First-principles data

HSE06 with spin–orbit coupling predicts that holes in PbBrCl (Pnma) has a maximum S²σ/τ at 300 K of 15 ×10¹⁰ W/(m K² s), a maximum S²σ/τ at 600 K of 28 ×10¹⁰ W/(m K² s) and a maximum S²σ/τ at 900 K of 30 ×10¹⁰ W/(m K² s).
r²SCAN+U gives BaLa$_{3}$Cr$_{3}$TiO$_{12}$ (P2/c) a net magnetization of 0.00 μB/atom.
r²SCAN+rVV10 gives Cs3LiI4 (Cmcm) an energy above the convex hull of 39 meV per atom, a cohesive energy per atom of 2.88 eV per atom, a density of 3.86 g cm⁻³ and a heat of formation with spin-orbit effects included of -1.641 eV per atom.
hybrid DFT (HSE06) gives Ti$_{2}$Rh (I4/mmm) (-1.2% biaxial strain in the (001) plane) (remark: without LO-TO splitting) a highest phonon wavenumber at q = 0 (without LO–TO splitting) of 370 cm^-1.